Computed values

hybrid DFT (HSE06) run on Sc2BaTe4 (space group Pnma), Ba-site La finished: trap level Et − Ev (0/+1) = 1.02 eV, donor ionization energy (0/+1) = 0.02 eV
hybrid DFT (HSE06) run on tetragonal perovskite HfSrO3, vacant O site, at (0, 0, 0.25), Wyckoff 4a (remark: further charges may be stable; The perfect crystal gains by a distortion that a defect or a carrier set off in another calculation, so it is probably unstable at 0 K, and these numbers are for the undistorted form) finished: trap level Et − Ev (+1/+2) = 3.53 eV, trap depth Ec − Et (+1/+2) = 2.19 eV, trap level Et − Ev (0/+1) = 4.24 eV, donor ionization energy (0/+1) = 1.49 eV
r2SCAN with HSE06 band edges run on In2TeO6 (space group P321), vacant In site, Wyckoff position 3f (0.71, 0, 0.5) finished: trap level Et − Ev (-3/-2) = 2.42 eV, trap depth Ec − Et (-3/-2) = 0.67 eV
hybrid DFT (HSE06) run on 4H-SiC (space group P63mc), As on Si's site next to B on C's site finished: trap level Et − Ev (0/+1) = 0.08 eV, donor ionization energy (0/+1) = 3.06 eV
hybrid DFT (HSE06) run on SnCaF6 (space group Fm-3m), Sn-site Sb finished: trap level Et − Ev (0/+1) = 5.63 eV, donor ionization energy (0/+1) = 2.46 eV, acceptor ionization energy (-1/0) = 6.15 eV, trap depth Ec − Et (-1/0) = 1.95 eV
hybrid DFT (HSE06) run on ordered Ga0.5Al0.5P (space group R3m), Al-site Mg finished: acceptor ionization energy (-1/0) = 0.07 eV, trap depth Ec − Et (-1/0) = 2.19 eV
hybrid DFT (HSE06) run on Y2S3 (space group Pnma), interstitial H finished: trap level Et − Ev (-1/+1) = 1.25 eV, trap depth Ec − Et (-1/+1) = 0.21 eV
hybrid DFT (HSE06) run on NbCsB2O6 (space group Pmn2_1), vacant B site finished: trap level Et − Ev (+1/+3) = 1.11 eV, trap depth Ec − Et (+1/+3) = 3.71 eV, trap level Et − Ev (-1/+1) = 2.14 eV, trap depth Ec − Et (-1/+1) = 2.68 eV, trap level Et − Ev (-3/-1) = 3.35 eV, trap depth Ec − Et (-3/-1) = 1.47 eV
hybrid DFT (HSE06) run on Sc4C3 (space group I-43d), Sc-site Hf (remark: further charges may be stable) finished: trap level Et − Ev (0/+1) = 1.01 eV, donor ionization energy (0/+1) = 0.00 eV
hybrid DFT (HSE06) run on K2OHBr (space group P2_1/m), vacant Br site finished: trap level Et − Ev (0/+1) = 4.09 eV, donor ionization energy (0/+1) = 1.08 eV
r2SCAN+rVV10 with HSE06 band edges run on PtS2 (space group R-3m), Pt vacancy finished: trap level Et − Ev (0/+1) = 0.52 eV, donor ionization energy (0/+1) = 1.55 eV, acceptor ionization energy (-1/0) = 1.63 eV, trap depth Ec − Et (-1/0) = 0.44 eV, trap level Et − Ev (-2/-1) = 1.81 eV, trap depth Ec − Et (-2/-1) = 0.27 eV
DD-RSH-CAM run on majindeite (Mo3Mg2O8), H interstitial finished: trap level Et − Ev (0/+1) = 1.95 eV, donor ionization energy (0/+1) = 1.69 eV, acceptor ionization energy (-1/0) = 3.34 eV, trap depth Ec − Et (-1/0) = 0.30 eV
r2SCAN with HSE06 band edges run on BeSiP2 (space group I-42d), Li on Be's site finished: acceptor ionization energy (-1/0) = 0.09 eV, trap depth Ec − Et (-1/0) = 1.78 eV
hybrid DFT (HSE06) run on BaBe2Si2O7 (space group Pmn21), N on O's site, site 2a at 0 0.78 0.41 finished: trap level Et − Ev (+2/+3) = 0.21 eV, trap depth Ec − Et (+2/+3) = 7.43 eV, acceptor ionization energy (-1/0) = 2.64 eV, trap depth Ec − Et (-1/0) = 5.00 eV
r2SCAN with HSE06 band edges run on Ni3Ta2S8 (space group Pbam), Ta interstitial (remark: further charges may be stable) finished: trap level Et − Ev (+1/+2) = 0.75 eV, trap depth Ec − Et (+1/+2) = 0.33 eV
hybrid DFT (HSE06) run on Al2GeO4F2 (space group Pnma), Cl on O's site, site 4c at 0.03 0.25 0.28 finished: trap level Et − Ev (0/+1) = 4.70 eV, donor ionization energy (0/+1) = 1.76 eV, acceptor ionization energy (-1/0) = 5.08 eV, trap depth Ec − Et (-1/0) = 1.39 eV
hybrid DFT (HSE06) run on Al2Ca3N4 (space group C2/c), N-site C, frac. coords [0.12, 0.32, 0.02], Wyckoff symbol 8f finished: trap level Et − Ev (0/+1) = 0.46 eV, donor ionization energy (0/+1) = 3.29 eV, acceptor ionization energy (-1/0) = 1.40 eV, trap depth Ec − Et (-1/0) = 2.35 eV
r2SCAN+rVV10 with HSE06 band edges run on 2H-MoS2, Mo-site Ni finished: trap level Et − Ev (0/+1) = 0.03 eV, donor ionization energy (0/+1) = 1.45 eV, acceptor ionization energy (-1/0) = 0.59 eV, trap depth Ec − Et (-1/0) = 0.88 eV, trap level Et − Ev (-2/-1) = 1.24 eV, trap depth Ec − Et (-2/-1) = 0.23 eV
r2SCAN+rVV10 with HSE06 band edges run on ordered Mg0.125Cd0.875Te (space group F-43m), Cd-site Dy, on the 4b lattice site at 0.5, 0.5, 0.5 (remark: further charges may be stable; 4f levels left out) finished: trap level Et − Ev (0/+1) = 1.74 eV, donor ionization energy (0/+1) = 0.02 eV
hybrid DFT (HSE06) run on baddeleyite-type NbON (space group P21/c), interstitial Nb (remark: further charges may be stable) finished: trap level Et − Ev (+4/+5) = 1.02 eV, trap depth Ec − Et (+4/+5) = 1.74 eV, trap level Et − Ev (+3/+4) = 1.24 eV, trap depth Ec − Et (+3/+4) = 1.52 eV, trap level Et − Ev (+2/+3) = 1.85 eV, trap depth Ec − Et (+2/+3) = 0.91 eV
DD-RSH-CAM run on Ca2Ge3O8 (space group C2/m), Ge-site Sb, 4h site at (0, 0.26, 0.5) finished: trap level Et − Ev (-1/+1) = 5.67 eV, trap depth Ec − Et (-1/+1) = 1.20 eV
hybrid DFT (HSE06) run on In4AsP3 (space group Amm2), P vacancy, site 4d at 0 0.25 0.62 finished: trap level Et − Ev (+1/+3) = 0.08 eV, trap depth Ec − Et (+1/+3) = 1.02 eV, trap level Et − Ev (-1/+1) = 0.92 eV, trap depth Ec − Et (-1/+1) = 0.18 eV
DD-RSH-CAM run on BaWO4 (space group P21/c), O vacancy, site 4e at 0.22 0.73 0.55 (remark: further charges may be stable) finished: trap level Et − Ev (+1/+2) = 4.68 eV, trap depth Ec − Et (+1/+2) = 1.86 eV, trap level Et − Ev (0/+1) = 4.72 eV, donor ionization energy (0/+1) = 1.82 eV
r2SCAN with HSE06 band edges run on olivine-type Mg2SiS4 (space group Pnma), Mg-site Li, Wyckoff 4c, x = 0.23, y = 0.25, z = 0.49 finished: acceptor ionization energy (-1/0) = 0.69 eV, trap depth Ec − Et (-1/0) = 3.33 eV